First-principles data

Crystal	Space group	Method	Remark	Result
In2ScSe4	R-3m	vdW-DF-cx	-	cell volume (hexagonal axes) 568.5 Å³; number of formula units Z 3; volume per atom 27.07 Å³
In4AlAsSb4	P4mm	PET-OMAD-S (machine-learned potential)	-	cell volume 263.5 Å³; number of formula units Z 1
CoLaN3	C2/m	r2SCAN	-	cell volume 314.2 Å³; number of formula units Z 4; volume per atom 15.71 Å³
Mg	P63/mmc	r2SCAN	-	cell volume (6 atoms) 136.1 Å³
defect chalcopyrite Ga2MgSe4	-	vdW-DF3-opt2	-	cell volume (Z = 2) 354.2 Å³; volume per atom 25.30 Å³
Bi2Fr3Cl9	R3m	r2SCAN+rVV10	-	cell volume (hexagonal axes, Z = 3) 1391 Å³
CsAgN2O6	C2/m	r2SCANh	-	cell volume 628.0 Å³; number of formula units Z 4; volume per atom 15.70 Å³
ZrLi2N2	P-3m1	r2SCAN	-	cell volume (5 atoms) 50.50 Å³; volume per atom 10.10 Å³
Hg2CaAs2	I4/mmm	PET-OMat-S (machine-learned potential)	-	cell volume 278.4 Å³; number of formula units Z 2
BeLiAs	P63/mmc	r2SCAN+rVV10	-	cell volume 92.58 Å³; number of formula units Z 2; volume per atom 15.43 Å³
InAl5N6	P4/mmm	PBEsol	-	cell volume (12 atoms) 110.0 Å³; volume per atom 9.169 Å³
Ruddlesden-Popper Ba2SnO4	I4/mmm	PBEsol	-	cell volume 228.5 Å³; number of atoms in the cell 14
Pd2Au5W	Fmmm	EAM (force field)	-	cell volume 533.2 Å³; number of atoms in the cell 32
Na2BeSiSe4	C2	r2SCAN	-	cell volume (Z = 2) 373.3 Å³
Fe2P-type Pt2Ge	-	PBE	-	cell volume 142.4 Å³; number of atoms in the cell 9
Ga2Zr3	P4/mbm	PBE	-	cell volume (10 atoms) 200.6 Å³; volume per atom 20.06 Å³
beta-GaS	-	PBE+D3(BJ)	-	cell volume (8 atoms) 174.1 Å³
CdTaN2	P4/mmm	rMS-RPBEl	-	cell volume (4 atoms) 47.40 Å³
ScCa2Se3	C2/m	MACE-MPA-0 (machine-learned potential)	-	cell volume (12 atoms) 290.4 Å³
Sn2Ir	Fm-3m	rev-vdW-DF2	-	cell volume (Z = 4) 272.8 Å³
Ti3VO8	C2/m	SevenNet-l3i5 (machine-learned potential)	-	cell volume (24 atoms) 254.7 Å³; volume per atom 10.61 Å³
MnFePd5Cd	P4/mmm	r2SCAN	-	cell volume (Z = 1) 121.1 Å³
SnZnCu2Se4	Pmn21	r2SCAN	-	cell volume 370.0 Å³; number of atoms in the cell 16
Fe7Co	P-6m2	r2SCAN	-	cell volume (8 atoms) 78.97 Å³
Pt2Ac	I41/amd	r2SCAN	-	cell volume 296.9 Å³; number of formula units Z 4
ZnMg5S2Se3Te	Pm	PBEsol	-	cell volume 303.4 Å³; number of atoms in the cell 12
ilmenite-type SnMgO3	-	PBEsol	-	cell volume (hexagonal axes, Z = 6) 340.4 Å³
LiNbO3-type ZnGeO3	-	PBEsol	-	cell volume (hexagonal axes) 286.8 Å³; number of formula units Z 6
V64Al31C32Sb	P-6m2	r2SCAN	-	cell volume 1517 Å³; number of formula units Z 1
MgPmRbBr6	P-31c	r2SCAN+rVV10	-	cell volume (Z = 2) 649.1 Å³; volume per atom 36.06 Å³
TaCo	P4/mmm	PBEsol	not the ground state	cell volume 28.21 Å³; number of atoms in the cell 2
Aurivillius-phase Nb2Bi2SrO9	Cmc21	vdW-DF-cx	-	cell volume (Z = 4) 761.0 Å³